First-principles data

With r²SCAN+U fit to orders, Monte Carlo, we obtain for cubic SrNiO2 in Fd-3m (transition: Curie) a Curie temperature by the fit to orders of 31 K.
With r²SCAN+U fit to orders, Monte Carlo, we obtain for SrAcMnFeO6 in F-43m (transition: Curie) a Curie temperature by the fit to orders of 175 K.
Calculations on Mn2S6O21 in R3 (transition: Curie) with r²SCAN fit to orders, Monte Carlo yield a Curie temperature by the fit to orders of 28 K.
Calculations on triclinic MgScV2O6 in P1 with r²SCAN+U fit to orders, Monte Carlo yield a Curie temperature by the fit to orders of 95 K.
Calculations on rhombohedral Mn2FeSbO6 in R3 (transition: Curie) with r²SCAN+rVV10 fit to orders, Monte Carlo yield a Curie temperature by the fit to orders of 492 K.
With r²SCAN+U fit to orders, Monte Carlo, we obtain for rhombohedral Fe3VO6 in R-3 (transition: Curie) a Curie temperature by the fit to orders of 720 K.
With r²SCAN+U fit to orders, Monte Carlo, we obtain for monoclinic K2FeVBr6 in P21/c (transition: Curie) a Curie temperature by the fit to orders of 22 K.